First-principles data

Formula, Space group, Method, Result
tetragonal Al4Ru3Ni3Te2, "P-4m2, #115", HSE06, cell volume (Z = 1) 196.2 Å³
monoclinic Sn4SSe3, "Pm, #6", LDA, cell volume (8 atoms) 200.3 Å³; volume per atom 25.04 Å³